Simulation summary

According to r2SCAN+rVV10, Li4Ag2Al (Cmmm) has a density of 3.66 g/cm³, an energy above competing phases of 41 meV/atom, a cohesive energy of 2.49 eV/atom and a states at Fermi level of 0.34 per eV per atom. According to DFT-r2SCAN, pseudowollastonite (CaSiO3) (C2/c) has a static dielectric constant of 9.1. Experimentally, CaSiO3 (wollastonite, P-1) has a static permittivity of 6.57 (60 Hz, 250 mesh powder in liquid, powder in dielectric liquid). According to r2SCAN+U, LiNi3O4 (I4132) has a density of 5.83 g/cm³, an energy above competing phases of 25 meV/atom and a states at Fermi level of 0.19 per eV per atom. At the r2SCAN+U level, CoPa2O6 (P-3m1) shows a density of 9.17 g/cm³ and an energy above competing phases of 55 meV/atom.